First-principles data

1. CdI2-type cobalt iodide: DFT (PBEsol) total spin moment 1.00 μB per formula unit
2. tetragonal Bi3ThO4F5 (space group P4/n): DFT (r2SCAN) total spin moment 0.00 μB per formula unit
3. orthorhombic Ba2PtSi (space group Cmcm): DFT (r2SCAN) total spin moment 0.00 μB per formula unit
4. tetragonal MnPb2 (space group I4/mcm): N12 (remark: not the ground state) total spin moment 2.77 μB per formula unit
5. monoclinic InWO4 (space group P2/c): DFT (r2SCAN) (remark: the magnetic order is undecided) total spin moment 0.00 μB per formula unit
6. hexagonal Mo3CrC4 (space group P-6m2): DFT (r2SCAN) total spin moment 0.00 μB per formula unit
7. tetragonal K2TiAt2I4 (space group P4/mnc): r2SCAN+rVV10 total spin moment 0.00 μB per formula unit
8. monoclinic BaYAuSe3 (space group P21/m): r2SCAN+rVV10 total spin moment 0.00 μB per formula unit